Simulation summary

We ran HSE06+BSE on Ar in Pm-3n (under an applied pressure of 1.5 GPa) and found that its binding energy of the lowest Q = 0 exciton is 1.904 eV, its lowest optically allowed excitonic transition energy is 8.265 eV and its index of refraction at 589 nm (excitons included) is 1.472. When Ar (solid, Fm-3m) at ambient pressure is measured, the exciton binding energy is 2.1 eV (Frenkel exciton, gap minus lowest exciton energy) and the refractive index is 1.29 (at 488 nm, 60 K).
When Li4CdN2 in C2/m (+1.2% biaxial strain in the (0001) plane) is calculated with HSE06+BSE, the binding energy of the lowest Q = 0 exciton is 0.277 eV.
When RbCsZnO₂ in I4mm is calculated with G0W0+BSE, the binding energy of the lowest Q = 0 exciton is 1.276 eV and the index of refraction at 589 nm (excitons included) is 1.747.
When BaZrF6 in Fm-3m (-2.25% biaxial strain in the (110) plane) is calculated with HSE06+BSE, the binding energy of the lowest Q = 0 exciton is 3.782 eV, the lowest optically allowed excitonic transition energy is 6.552 eV, the energy at which optical absorption first reaches 10 per micrometre is 6.686 eV, the spectral reflectance at 589 nm is 3.429 % and the real refractive index (589 nm) is 1.454.